First-principles data

crystal	case	functional	remark	zero-phonon line energy E_ZPL for capture of a hole by the defect with charge 0 [eV]	Franck–Condon shift for hole capture at charge 0 [eV]	mean phonon energy of the q → q + 1 hole-capture transition with q = 0 [meV]	classical barrier height E_b for nonradiative h⁺ capture at q = 0 [eV]	luminescence band maximum for radiative capture of a hole by the defect with charge 0 [eV]	FWHM at 300 K of the luminescence from hole capture by a centre of charge 0 [eV]
chalcopyrite silver indium disulfide	antisite In on the S sublattice (In_S)	r2SCAN with HSE06 band edges	further charges may be stable	1.12	0.23	18	0.86	0.89	0.26